Calculated properties

When ordered BeTe0.6Se0.4 (space group I-4m2) is calculated with DFT (r2SCAN), the isochoric molar heat capacity at 50 K is 10.4 J/(mol K), the isochoric molar heat capacity at 100 K is 20.6 J/(mol K), the isochoric molar heat capacity at 200 K is 33.8 J/(mol K), the isochoric molar heat capacity at 298 K is 40.8 J/(mol K), the isochoric molar heat capacity at 600 K is 47.2 J/(mol K) and the isochoric molar heat capacity at 1000 K is 48.8 J/(mol K). When ScGa2MoO6 (space group C2/c) is calculated with r²SCAN+U, the isochoric molar heat capacity at 50 K is 20 J/(mol K), the isochoric molar heat capacity at 100 K is 68 J/(mol K), the isochoric molar heat capacity at 200 K is 143 J/(mol K), the isochoric molar heat capacity at 298 K is 185 J/(mol K), the isochoric molar heat capacity at 600 K is 229 J/(mol K) and the isochoric molar heat capacity at 1000 K is 242 J/(mol K). We ran r²SCAN+rVV10 on YMnInSe3 (space group P21/m) and found that its isochoric molar heat capacity at 50 K is 67.2 J/(mol K), its isochoric molar heat capacity at 100 K is 112.2 J/(mol K), its isochoric molar heat capacity at 200 K is 138.0 J/(mol K), its isochoric molar heat capacity at 298 K is 144.0 J/(mol K), its isochoric molar heat capacity at 600 K is 148.2 J/(mol K) and its isochoric molar heat capacity at 1000 K is 149.4 J/(mol K). When ordered MoSe0.5S1.5 (space group P3m1) is calculated with r²SCAN+rVV10, the isochoric molar heat capacity at 50 K is 8.7 J/(mol K), the isochoric molar heat capacity at 100 K is 27.9 J/(mol K), the isochoric molar heat capacity at 200 K is 54.0 J/(mol K), the isochoric molar heat capacity at 298 K is 63.9 J/(mol K), the isochoric molar heat capacity at 600 K is 72.0 J/(mol K) and the isochoric molar heat capacity at 1000 K is 73.8 J/(mol K). We ran DFT (r2SCAN) on Ti4P3 (space group I-43d) and found that its isochoric molar heat capacity at 50 K is 18.2 J/(mol K), its isochoric molar heat capacity at 100 K is 70.7 J/(mol K), its isochoric molar heat capacity at 200 K is 130.9 J/(mol K), its isochoric molar heat capacity at 298 K is 152.6 J/(mol K), its isochoric molar heat capacity at 600 K is 168.7 J/(mol K) and its isochoric molar heat capacity at 1000 K is 172.2 J/(mol K). When CaAlGeF (space group P4/nmm) is calculated with DFT (r2SCAN), the isochoric molar heat capacity at 50 K is 18.4 J/(mol K), the isochoric molar heat capacity at 100 K is 50.4 J/(mol K), the isochoric molar heat capacity at 200 K is 81.2 J/(mol K), the isochoric molar heat capacity at 298 K is 90.4 J/(mol K), the isochoric molar heat capacity at 600 K is 97.2 J/(mol K) and the isochoric molar heat capacity at 1000 K is 98.8 J/(mol K). We ran r²SCAN+U on MgNi2AsO6 (space group P1) and found that its isochoric molar heat capacity at 50 K is 11 J/(mol K), its isochoric molar heat capacity at 100 K is 51 J/(mol K), its isochoric molar heat capacity at 200 K is 132 J/(mol K), its isochoric molar heat capacity at 298 K is 179 J/(mol K), its isochoric molar heat capacity at 600 K is 228 J/(mol K) and its isochoric molar heat capacity at 1000 K is 241 J/(mol K). We ran DFT (r2SCAN) on Ba2Ir3O8 (space group C2/m) and found that its isochoric molar heat capacity at 50 K is 56 J/(mol K), its isochoric molar heat capacity at 100 K is 113 J/(mol K), its isochoric molar heat capacity at 200 K is 203 J/(mol K), its isochoric molar heat capacity at 298 K is 252 J/(mol K), its isochoric molar heat capacity at 600 K is 303 J/(mol K) and its isochoric molar heat capacity at 1000 K is 316 J/(mol K). We ran DFT (r2SCAN) on Ba2Zn2AsPO (space group Cm) and found that its isochoric molar heat capacity at 50 K is 60.9 J/(mol K), its isochoric molar heat capacity at 100 K is 114.8 J/(mol K), its isochoric molar heat capacity at 200 K is 153.3 J/(mol K), its isochoric molar heat capacity at 298 K is 163.8 J/(mol K), its isochoric molar heat capacity at 600 K is 171.5 J/(mol K) and its isochoric molar heat capacity at 1000 K is 173.6 J/(mol K). We ran DFT (r2SCAN) on chalcopyrite beryllium silicon nitride (BeSiN2) and found that its isochoric molar heat capacity at 50 K is 0.8 J/(mol K), its isochoric molar heat capacity at 100 K is 6.0 J/(mol K), its isochoric molar heat capacity at 200 K is 28.0 J/(mol K), its isochoric molar heat capacity at 298 K is 49.6 J/(mol K), its isochoric molar heat capacity at 600 K is 81.6 J/(mol K) and its isochoric molar heat capacity at 1000 K is 92.4 J/(mol K). When Zn3WN4 (space group I-42m) is calculated with DFT (r2SCAN), the isochoric molar heat capacity at 50 K is 28.8 J/(mol K), the isochoric molar heat capacity at 100 K is 70.4 J/(mol K), the isochoric molar heat capacity at 200 K is 120.8 J/(mol K), the isochoric molar heat capacity at 298 K is 149.6 J/(mol K), the isochoric molar heat capacity at 600 K is 183.2 J/(mol K) and the isochoric molar heat capacity at 1000 K is 192.8 J/(mol K). When Rb3VO(CO3)(O2)2 (space group Cm) is calculated with DFT (r2SCAN), the isochoric molar heat capacity at 50 K is 81 J/(mol K), the isochoric molar heat capacity at 100 K is 142 J/(mol K), the isochoric molar heat capacity at 200 K is 203 J/(mol K), the isochoric molar heat capacity at 298 K is 238 J/(mol K), the isochoric molar heat capacity at 600 K is 289 J/(mol K) and the isochoric molar heat capacity at 1000 K is 309 J/(mol K). When Cd5ZnO6 (space group C2/m) is calculated with DFT (r2SCAN), the isochoric molar heat capacity at 50 K is 65 J/(mol K), the isochoric molar heat capacity at 100 K is 149 J/(mol K), the isochoric molar heat capacity at 200 K is 233 J/(mol K), the isochoric molar heat capacity at 298 K is 265 J/(mol K), the isochoric molar heat capacity at 600 K is 289 J/(mol K) and the isochoric molar heat capacity at 1000 K is 295 J/(mol K). We ran r²SCAN+U on CoAsO4 (space group I41md) and found that its isochoric molar heat capacity at 50 K is 4.2 J/(mol K), its isochoric molar heat capacity at 100 K is 25.8 J/(mol K), its isochoric molar heat capacity at 200 K is 69.0 J/(mol K), its isochoric molar heat capacity at 298 K is 97.8 J/(mol K), its isochoric molar heat capacity at 600 K is 132.6 J/(mol K) and its isochoric molar heat capacity at 1000 K is 142.8 J/(mol K). We ran r²SCAN+rVV10 on Cs5As2Br12 (space group R-3m) and found that its isochoric molar heat capacity at 50 K is 296 J/(mol K), its isochoric molar heat capacity at 100 K is 408 J/(mol K), its isochoric molar heat capacity at 200 K is 456 J/(mol K), its isochoric molar heat capacity at 298 K is 466 J/(mol K), its isochoric molar heat capacity at 600 K is 471 J/(mol K) and its isochoric molar heat capacity at 1000 K is 473 J/(mol K). When AgPtF6 (space group P-1) is calculated with DFT (r2SCAN), the isochoric molar heat capacity at 50 K is 44.8 J/(mol K), the isochoric molar heat capacity at 100 K is 89.6 J/(mol K), the isochoric molar heat capacity at 200 K is 141.6 J/(mol K), the isochoric molar heat capacity at 298 K is 165.6 J/(mol K), the isochoric molar heat capacity at 600 K is 189.6 J/(mol K) and the isochoric molar heat capacity at 1000 K is 196.0 J/(mol K). We ran r²SCAN+rVV10 on SnS (tin monosulfide) (space group P212121) and found that its isochoric molar heat capacity at 50 K is 19.4 J/(mol K), its isochoric molar heat capacity at 100 K is 33.6 J/(mol K), its isochoric molar heat capacity at 200 K is 44.2 J/(mol K), its isochoric molar heat capacity at 298 K is 47.2 J/(mol K), its isochoric molar heat capacity at 600 K is 49.2 J/(mol K) and its isochoric molar heat capacity at 1000 K is 49.6 J/(mol K). Measurements on SnS (Pnma) find a heat capacity of 11.8 cal/(mol K) (298 K). We ran r²SCAN+rVV10 on Ba10Bi4O3 (space group I4/mmm) and found that its isochoric molar heat capacity at 50 K is 253 J/(mol K), its isochoric molar heat capacity at 100 K is 350 J/(mol K), its isochoric molar heat capacity at 200 K is 400 J/(mol K), its isochoric molar heat capacity at 298 K is 413 J/(mol K), its isochoric molar heat capacity at 600 K is 422 J/(mol K) and its isochoric molar heat capacity at 1000 K is 423 J/(mol K). We ran r²SCAN+rVV10 on RbLuS2 (space group R-3m) and found that its isochoric molar heat capacity at 50 K is 33.2 J/(mol K), its isochoric molar heat capacity at 100 K is 64.0 J/(mol K), its isochoric molar heat capacity at 200 K is 87.2 J/(mol K), its isochoric molar heat capacity at 298 K is 93.6 J/(mol K), its isochoric molar heat capacity at 600 K is 98.4 J/(mol K) and its isochoric molar heat capacity at 1000 K is 99.2 J/(mol K). When La2O2(CO3) (space group C2/c) is calculated with DFT (r2SCAN), the isochoric molar heat capacity at 50 K is 29.6 J/(mol K), the isochoric molar heat capacity at 100 K is 73.6 J/(mol K), the isochoric molar heat capacity at 200 K is 120.8 J/(mol K), the isochoric molar heat capacity at 298 K is 144.0 J/(mol K), the isochoric molar heat capacity at 600 K is 175.2 J/(mol K) and the isochoric molar heat capacity at 1000 K is 188.8 J/(mol K). When Na2MoO3(SeO3) (space group P213) is calculated with DFT (r2SCAN), the isochoric molar heat capacity at 50 K is 41 J/(mol K), the isochoric molar heat capacity at 100 K is 97 J/(mol K), the isochoric molar heat capacity at 200 K is 159 J/(mol K), the isochoric molar heat capacity at 298 K is 191 J/(mol K), the isochoric molar heat capacity at 600 K is 229 J/(mol K) and the isochoric molar heat capacity at 1000 K is 242 J/(mol K). When Ba2InOsO6 (space group Fm-3m) is calculated with DFT (r2SCAN), the isochoric molar heat capacity at 50 K is 46 J/(mol K), the isochoric molar heat capacity at 100 K is 110 J/(mol K), the isochoric molar heat capacity at 200 K is 177 J/(mol K), the isochoric molar heat capacity at 298 K is 207 J/(mol K), the isochoric molar heat capacity at 600 K is 236 J/(mol K) and the isochoric molar heat capacity at 1000 K is 244 J/(mol K). We ran DFT (r2SCAN) on TlBS3 (space group P21/c) and found that its isochoric molar heat capacity at 50 K is 39.0 J/(mol K), its isochoric molar heat capacity at 100 K is 59.0 J/(mol K), its isochoric molar heat capacity at 200 K is 86.0 J/(mol K), its isochoric molar heat capacity at 298 K is 101.0 J/(mol K), its isochoric molar heat capacity at 600 K is 117.0 J/(mol K) and its isochoric molar heat capacity at 1000 K is 122.0 J/(mol K). We ran DFT (r2SCAN) on Na2Mo2O7 (space group Cmce) and found that its isochoric molar heat capacity at 50 K is 42 J/(mol K), its isochoric molar heat capacity at 100 K is 106 J/(mol K), its isochoric molar heat capacity at 200 K is 175 J/(mol K), its isochoric molar heat capacity at 298 K is 209 J/(mol K), its isochoric molar heat capacity at 600 K is 251 J/(mol K) and its isochoric molar heat capacity at 1000 K is 265 J/(mol K). Experimentally, it has a heat capacity of 217 J/(mol K) (296.41 K).